Calculated properties

formula  symmetry  theory  result
Cu7GaCr6O14  R-3  r2SCAN+U  cell volume V (hexagonal axes) 919.8 Å³; number of formula units Z 3; volume per atom 10.95 Å³
Ca8MnGe2O14  Imm2  PBE+U  cell volume V 728.0 Å³; number of atoms in the cell 50; volume per atom 14.56 Å³
Ba4Cu  Cmce  optB86b-vdW  cell volume V 1008 Å³; number of formula units Z 4
Ca3MgCu2  P4/mmm  DFT (LDA)  cell volume V 137.8 Å³; number of atoms in the cell 6